Computed values

Within PBEsol, HfZrMoIr in F-43m is found to have a lowest q = 0 optical phonon frequency ν_opt (minus sign if imaginary) of 142.1 cm^-1.
Within vdW-DF2, GeClBr in C2/m is found to have a lowest q = 0 optical phonon frequency ν_opt (minus sign if imaginary) of 36.15 cm^-1.